[hybrid DFT (HSE06)] Ag2HgSiS4 (I-42m), (001) surface, ending in half a plane of Ag over 2 S, from the bulk band edges: surface ionization energy = 5.62 eV
[r²SCAN+U] Ni2O(SO4) (I41/amd): C11 = 230 GPa, C12 = 114 GPa, C13 = 100 GPa, C33 = 196 GPa, C44 = 74.9 GPa, C66 = 62.4 GPa